According to BEEF-vdW, CeAl2 [Fd-3m] has a cell volume of 510.5 Å³, a number of formula units Z of 8 and a volume per atom of 21.27 Å³.
At the r²SCAN+rVV10 level, C12H14Br2N2O4Zn [P-1] shows a cell volume (Z = 2) of 746.2 Å³ and a volume per atom of 10.66 Å³.
According to LDA, Zn2AsBr [R3m] has a cell volume (hexagonal axes, 12 atoms) of 282.0 Å³ and a volume per atom of 23.50 Å³.
According to r²SCAN, CaBi2OsO8 [P2/m] has a cell volume (Z = 1) of 176.5 Å³.